At the DFT (r2SCAN) level, L12 Pt$_3$Ga shows a volume of the unit cell (4 atoms) of 59.68 Å³.

At the DFT (r2SCAN) level, La$_3$Ni$_2$In$_3$ (P-62m, #189) shows a volume of the unit cell (Z = 1) of 200.6 Å³.

At the DFT-PBEsol level, In$_2$NAs (P-4m2, #115) shows a volume of the unit cell (Z = 1) of 84.58 Å³ and a volume per atom of 21.15 Å³.

According to DFT (r2SCAN), Rh2Pt5 (C2/m) has a volume of the unit cell of 209.4 Å³ and a number of formula units Z of 2.

At the DFT (LDA) level, VMoN$_2$ (P6$_3$/mmc, #194) shows a volume of the unit cell of 71.92 Å³, a number of atoms in the cell of 8 and a volume per atom of 8.990 Å³.

At the r²SCAN+rVV10 level, ScGaOBr$_2$ (Cmcm, #63) shows a volume of the unit cell of 476.8 Å³ and a number of formula units Z of 4.

At the r²SCAN+rVV10 level, V$_3$Te$_2$ (I4/mmm, #139) shows a volume of the unit cell of 198.3 Å³, a number of formula units Z of 2 and a volume per atom of 19.83 Å³.

According to DFT-PBEsol, Cu$_3$GeO$_4$ (I-42m, #121) has a volume of the unit cell (Z = 2) of 184.4 Å³ and a volume per atom of 11.52 Å³.

According to DFT (r2SCAN), pyrochlore indium germanate has a volume of the unit cell (88 atoms) of 923.1 Å³ and a volume per atom of 10.49 Å³.

At the PBE+SOC level, zinc-blende gallium bismuthide shows a volume of the unit cell of 278.1 Å³ and a number of atoms in the cell of 8.

According to DFT (r2SCAN), ZrTa$_3$B$_6$ (Amm2, #38) has a volume of the unit cell of 205.4 Å³, a number of atoms in the cell of 20 and a volume per atom of 10.27 Å³.

According to DFT-PBE, AlB2-type zirconium diboride has a volume of the unit cell of 30.87 Å³, a number of formula units Z of 1 and a volume per atom of 10.29 Å³.

According to GFN1-xTB (tight binding), spinel magnesium gallate (Fd-3m, #227) has a volume of the unit cell (56 atoms) of 617.5 Å³.

According to SevenNet-0 (machine-learned potential), ZrMoN$_2$ (P-3m1, #164) has a volume of the unit cell (4 atoms) of 43.86 Å³ and a volume per atom of 10.97 Å³.

At the r²SCAN+rVV10 level, MgGa2SiP4 (I-42m) shows a volume of the unit cell (16 atoms) of 327.0 Å³ and a volume per atom of 20.44 Å³.

At the DFT-PBEsol level, VNiGa (P-6m2, #187) shows a volume of the unit cell (Z = 1) of 37.28 Å³ and a volume per atom of 12.43 Å³.

At the DFT (r2SCAN) level, Ga$_8$Al$_4$AsPSb$_{10}$ (Cm, #8) shows a volume of the unit cell of 1336 Å³ and a number of atoms in the cell of 48.

At the OFR2 level, Zn$_4$OTeS$_2$ (P-42m, #111) shows a volume of the unit cell (8 atoms) of 152.0 Å³.

At the DFT (r2SCAN) level, CsNa$_3$Li$_{12}$Ge$_4$O$_{16}$ (I4/m, #87) shows a volume of the unit cell (72 atoms) of 803.5 Å³.

According to PET-OMat-S (machine-learned potential), SnGe$_5$ (Imm2, #44) has a volume of the unit cell (Z = 2) of 311.0 Å³.

At the DFT (r2SCAN) level, NbPdAu$_2$ (Pmmn, #59) shows a volume of the unit cell (8 atoms) of 133.4 Å³.

At the DFT (r2SCAN) level, La$_3$YSi$_4$O$_{13}$ (P-1, #2) shows a volume of the unit cell (Z = 2) of 553.6 Å³.

According to DFT (r2SCAN), Ru$_9$Ni (P-6m2, #187) has a volume of the unit cell of 133.1 Å³, a number of atoms in the cell of 10 and a volume per atom of 13.31 Å³.

According to DFT (r2SCAN), Hf2S3 (C2/m) has a volume of the unit cell of 395.4 Å³ and a number of atoms in the cell of 20.

According to DFT (r2SCAN), NaAsO2NH (R-3) has a volume of the unit cell (hexagonal axes) of 1366 Å³, a number of atoms in the cell of 108 and a volume per atom of 12.65 Å³.

According to DFT (r2SCAN), LiZr$_3$Au$_2$N (Fd-3m, #227) has a volume of the unit cell (112 atoms) of 1847 Å³.

At the optB86b-vdW level, MgZrIrNi (F-43m, #216) shows a volume of the unit cell of 252.5 Å³ and a number of atoms in the cell of 16.

According to DFT (LDA), Si$_2$GeC (Cm, #8) has a volume of the unit cell (16 atoms) of 245.2 Å³.

At the SCAN+rVV10 level, Na$_2$ScCoO$_4$ (P2/m, #10) shows a volume of the unit cell (8 atoms) of 82.66 Å³.

At the DFT-PBEsol level, SrMnSi (P4/nmm) shows a volume of the unit cell (Z = 2) of 138.4 Å³.

According to r²SCAN+rVV10, Na$_3$TmI$_6$ (C2, #5) has a volume of the unit cell of 739.6 Å³ and a number of atoms in the cell of 20.

According to DFT-PBE, MoMnCdAl$_9$ (P-6m2, #187) has a volume of the unit cell (12 atoms) of 198.7 Å³.